{"formula": "Ti2Nb2Mo3", "sg": "C2/m", "xc": "r2SCAN", "mean Bader charge (Ti) [e]": 1.10, "mean Bader charge (Nb) [e]": 0.17, "mean Bader charge (Mo) [e]": -0.85}
{"formula": "intermetallic Ti4CoZn", "sg": "P4/mmm", "xc": "r2SCAN", "mean Bader charge (Ti) [e]": 0.64, "mean Bader charge (Co) [e]": -1.48, "mean Bader charge (Zn) [e]": -1.08}
{"formula": "SrCaPCl", "sg": "P3m1", "xc": "r2SCAN+rVV10", "mean Bader charge (Sr) [e]": 1.50, "mean Bader charge (Ca) [e]": 1.45, "mean Bader charge (P) [e]": -2.08, "mean Bader charge (Cl) [e]": -0.87}
{"formula": "Rb2MgPu3O12 (rubidium magnesium plutonium oxide)", "sg": "P-1", "xc": "r2SCAN+U", "mean Bader charge (Rb) [e]": 0.93, "mean Bader charge (Mg) [e]": 1.78, "mean Bader charge (Pu) [e]": 2.77, "mean Bader charge (O) [e]": -1.00}
{"formula": "Ba2Zn3Si (barium zinc silicide)", "sg": "Fmmm", "xc": "r2SCAN", "mean Bader charge (Ba) [e]": 1.20, "mean Bader charge (Zn) [e]": -0.44, "mean Bader charge (Si) [e]": -1.08}
{"formula": "Sr3BiAs (strontium bismuth arsenide)", "sg": "P21/c", "xc": "r2SCAN+rVV10", "mean Bader charge (Sr) [e]": 1.36, "mean Bader charge (Bi) [e]": -2.03, "mean Bader charge (As) [e]": -2.06}
{"formula": "intermetallic Pd2Ag2AuIn2", "sg": "C2/m", "xc": "r2SCAN", "mean Bader charge (Pd) [e]": -0.33, "mean Bader charge (Ag) [e]": 0.00, "mean Bader charge (Au) [e]": -0.61, "mean Bader charge (In) [e]": 0.64}
{"formula": "K2GeF6", "sg": "P63mc", "xc": "r2SCAN", "mean Bader charge (K) [e]": 0.91, "mean Bader charge (Ge) [e]": 2.78, "mean Bader charge (F) [e]": -0.77}